According to r2SCAN, Ca3NpO6 in R-3 has an energy above the ground-state hull of 0.0 meV per atom, a cohesive energy of the solid of 6.10 eV atom⁻¹, a ρ_calc of 5.00 g cm⁻³ and a formation energy E_f calculated with spin–orbit coupling (SOC) of -3.361 eV atom⁻¹.

At the r2SCAN+rVV10 level, RbCrP2Se7 in C2 shows an energy above the ground-state hull of 0.0 meV per atom, a cohesive energy of the solid of 3.31 eV atom⁻¹ and a ρ_calc of 4.12 g cm⁻³.

According to r2SCAN, BiFeIO6 in P-31c has an energy above the ground-state hull of 104 meV per atom, a cohesive energy of the solid of 3.70 eV atom⁻¹, a ρ_calc of 6.76 g cm⁻³ and a formation energy E_f calculated with spin–orbit coupling (SOC) of -0.828 eV atom⁻¹.

At the r2SCAN level, Na2ZrTeS2 in C2/m shows an energy above the ground-state hull of 36 meV per atom, a cohesive energy of the solid of 4.16 eV atom⁻¹, a ρ_calc of 3.69 g cm⁻³ and a formation energy E_f calculated with spin–orbit coupling (SOC) of -1.487 eV atom⁻¹.

According to r2SCAN, BiMg2O2(PO4) in Pnma has an energy above the ground-state hull of 0.0 meV per atom, a cohesive energy of the solid of 5.11 eV atom⁻¹, a ρ_calc of 5.20 g cm⁻³ and a formation energy E_f calculated with spin–orbit coupling (SOC) of -2.453 eV atom⁻¹.

According to r2SCAN, KZn(HPO4)(H2PO4)·H2O in P-1 has an energy above the ground-state hull of 0.0 meV per atom, a cohesive energy of the solid of 4.38 eV atom⁻¹ and a ρ_calc of 2.59 g cm⁻³.

According to r2SCAN+U, Mn2Si(P2O7)2 in C2/c has an energy above the ground-state hull of 0.0 meV per atom and a ρ_calc of 3.07 g cm⁻³.

According to r2SCAN, K2PbO3 in P63/mcm has an energy above the ground-state hull of 0.0 meV per atom, a cohesive energy of the solid of 3.58 eV atom⁻¹, a ρ_calc of 5.70 g cm⁻³ and a formation energy E_f calculated with spin–orbit coupling (SOC) of -1.361 eV atom⁻¹.

According to r2SCAN, Bi6Ti3MoO18 in P1 has an energy above the ground-state hull of 5 meV per atom, a cohesive energy of the solid of 5.13 eV atom⁻¹, a ρ_calc of 8.04 g cm⁻³ and a formation energy E_f calculated with spin–orbit coupling (SOC) of -2.006 eV atom⁻¹.

At the r2SCAN+U level, Mn6O5F7 in P1 shows an energy above the ground-state hull of 55 meV per atom and a ρ_calc of 4.42 g cm⁻³.

According to r2SCAN, CsAg2F7 in C2/c has an energy above the ground-state hull of 0.0 meV per atom, a cohesive energy of the solid of 2.89 eV atom⁻¹ and a ρ_calc of 4.51 g cm⁻³.

According to r2SCAN+rVV10, Cs2NaNbBr6 in Fm-3m has an energy above the ground-state hull of 26 meV per atom, a cohesive energy of the solid of 3.47 eV atom⁻¹ and a ρ_calc of 4.33 g cm⁻³.

At the r2SCAN level, Ra2CdNpO6 in Fm-3m shows an energy above the ground-state hull of 0.0 meV per atom, a cohesive energy of the solid of 5.38 eV atom⁻¹, a ρ_calc of 9.07 g cm⁻³ and a formation energy E_f calculated with spin–orbit coupling (SOC) of -2.861 eV atom⁻¹.

At the r2SCAN+rVV10 level, TlSbO2 in C2/c shows an energy above the ground-state hull of 10 meV per atom, a cohesive energy of the solid of 3.93 eV atom⁻¹, a ρ_calc of 7.47 g cm⁻³ and a formation energy E_f calculated with spin–orbit coupling (SOC) of -1.169 eV atom⁻¹.

At the r2SCAN level, La(SeO3)F in P-1 shows an energy above the ground-state hull of 57 meV per atom, a cohesive energy of the solid of 5.18 eV atom⁻¹ and a ρ_calc of 4.10 g cm⁻³.

According to r2SCAN+U, Cu3NiF6 in C2/m has an energy above the ground-state hull of 154 meV per atom and a ρ_calc of 4.49 g cm⁻³.